Q: What does DFT (r2SCAN) give for TmAuGe (space group P63mc)?
A: The shear modulus G is 51.3 GPa, the tensile modulus is 133 GPa, the Poisson's ratio is 0.29, the mass density is 12.1 g cm⁻³, the modulus of hydrostatic compression is 104 GPa and the Ranganathan–Ostoja-Starzewski anisotropy index is 0.28.

Q: What does DFT (r2SCAN) give for Ce$_2$Si$_7$ (space group No. 65)?
A: The absorption cross section per unit volume of a small sphere in water from 400 to 700 nm is 8.4 μm²/μm³ and the absorption cross section per unit volume of a small sphere in water from 700 to 1350 nm is 2.8 μm²/μm³.

Q: What does DFT (r2SCAN) give for CdV$_2$O$_6$ (cadmium metavanadate) (space group No. 12)?
A: The 11 component of the elastic stiffness tensor in Voigt notation is 47.4 GPa, the 12 component of the elastic stiffness tensor in Voigt notation is 15.8 GPa, the 13 component of the elastic stiffness tensor in Voigt notation is 21.6 GPa, the 22 component of the elastic stiffness tensor in Voigt notation is 202 GPa, the 23 component of the elastic stiffness tensor in Voigt notation is 51.1 GPa and the 33 component of the elastic stiffness tensor in Voigt notation is 77.3 GPa.

Q: What does PBE0 give for BaMgPF (space group P4/nmm)?
A: The net magnetization is 0.0 μB per atom.

Task: estimate the r²SCAN+U result for paramontroseite vanadium dioxide (at 600 kelvin).
Answer: median MFP of heat-carrying phonons 15 nm, median group velocity v$_g$ of the heat carriers 3.6 km/s and median phonon lifetime (heat-carrying modes) 3.3 ps

Q: What does r²SCAN+rVV10 give for WMo$_2$Te$_2$S$_4$ (space group No. 156)?
A: The optical dielectric constant (real part, 633 nm) is 16 and the ε$_2$ at 633 nm is 9.0.

Q: What does r²SCAN+rVV10 with HSE06 band edges give for H$_{\mathrm{i}}$ in half-Heusler LaPdBi (in the growth environment that most promotes this defect) (remark: further charges may be stable)?
A: The formation energy at the VBM for charge state +1 is 1.30 eV and the formation energy at the VBM for charge state -1 is 1.46 eV.

Q: What does DFT (r2SCAN) give for Nb$_{14}$MoRh (space group No. 123)?
A: The width of the hyperbolic region is 0.00 eV and the avg. Im ε$_{inter}$ for λ from 800 to 2500 nm is 40.

Q: What does DFT (r2SCAN) give for MnP-type zirconium monotelluride?
A: The density of states at the Fermi energy is 0.37 per eV per atom.

Q: What does DFT (r2SCAN) give for v$_{\mathrm{Ir}}^{0}$ in BaIrP (space group No. 198) (48-atom simulation cell, with respect to the elemental phases)?
A: The E$_{form}$ is 1.4 eV.

Task: estimate the DFT (r2SCAN) result for Sr3Al5 (space group P63/mmc) (remark: metallic, and in good metals electrons carry most of the heat).
Answer: B/G 1.40, longitudinal elastic wave velocity (v$_l$) 5.16 km/s, transverse elastic wave velocity v$_t$ 3.12 km/s, v$_m$ 3.45 km/s, Debye temperature 345 K and κ$_{min}$ 0.71 W m⁻¹ K⁻¹

Q: What does DFT (r2SCAN) give for Ti$_6$In$_2$N (space group No. 139)?
A: The shear modulus G is 66.5 GPa, the tensile modulus is 171 GPa, the Poisson's ratio is 0.29, the mass density is 6.07 g cm⁻³, the modulus of hydrostatic compression is 134 GPa and the Ranganathan–Ostoja-Starzewski anisotropy index is 1.2.